Simulation summary

1. SnGe3Se3Te in Pm, +2.4% biaxial strain in the (001) plane, other dimensions held: DFT-LDA computed smallest direct gap 0.657 eV
2. C14H4O12 in P-1: rVV10 computed smallest direct gap 1.962 eV
3. RbIn4I5 in I4/m, (001) in-plane biaxial strain of +2.25%, no out-of-plane cell relaxation: DFT (PBEsol) computed smallest direct gap 1.597 eV